DFT results

Crystal	Symmetry	Case	Theory	Remark	Result
Fe₄Ti₂O₉	P1	-	r2SCAN+U	-	rigidity modulus 72 GPa; tensile modulus 192 GPa
LuAl₃C₃	P6₃/mmc	-	DFT (r2SCAN)	-	bulk modulus B_0 173 GPa
SrPd₄Ag	F-43m	-	DFT (r2SCAN)	-	bare plasma frequency ω_pl 4.15 eV; rms band velocity at the Fermi level 4.52 ×10⁵ m/s; ρλ 13.7 ×10⁻¹⁶ Ω m²
La₄P₃	I-43d	-	r2SCAN+rVV10	-	principal component of the electric field gradient at the lanthanum site -7.23 ×10²¹ V/m²; η_Q(La) 0.00; unsigned quadrupole coupling constant (QCC) of La 36.0 MHz; highest pure quadrupole resonance frequency of lanthanum 7.72 MHz; principal component of the electric field gradient at the phosphorus site 2.07 ×10²¹ V/m²; η_Q(P) 0.00
Sr₃Sc₂O₅Br₂	I4/mmm	-	r2SCAN+rVV10 shifted to the HSE06 gap	-	zero-frequency electronic refractive index 1.90; optical permittivity ε_opt 3.61; refractive index at 589 nm 1.93; long-wavelength Δn 0.001; Δn at 589 nm 0.001; Abbe's number 42
C₉H₁₁ClN₂O	P-1	-	HSE06+D3	doubtful	direction-averaged hole mass m_h (harmonic mean) 1.872 m_0
ZrIn₅	Cm	-	DFT (r2SCAN)	-	closest In–In contact distance 3.06 angstrom; first-neighbor distance r(Zr–In) 3.10 angstrom
LaCu₃Al₂	Cmmm	-	DFT (r2SCAN)	-	bulk modulus B_0 102 GPa
Ag₂Al₂TeS₃	C2	Te_S, crystallographic site 4c, frac. coords. [0.25, 0.29, 0.7]	r2SCAN with HSE06 band edges	-	unpaired-spin count for q = +1 1; unpaired-spin count for q = 0 0.00
SrLaIr	Cmcm	-	hybrid DFT (HSE06)	-	calculated energy band gap 0.0 eV
cubic BaF2	Fm-3m	at 300 K	DFT (r2SCAN)	-	cubic-to-harmonic force ratio in percent at classical thermal displacements 23; four-phonon percentage of the total scattering rate of heat-carrying phonons 9; off-diagonal contribution to lattice thermal conductivity in percent 1
Mg2Ir2Ge	C2/c	-	DFT (r2SCAN)	-	Ir 5d orbital occupancy per atom 8.4; normalized first moment of the occupied Ir 5d projected density of states about E_F -2.81 eV; Ge 4s orbital occupancy per atom 1.5; normalized first moment of the occupied Ge 4s projected density of states about E_F -9.38 eV; Ge 4p orbital occupancy per atom 3.1; normalized first moment of the occupied Ge 4p projected density of states about E_F -4.26 eV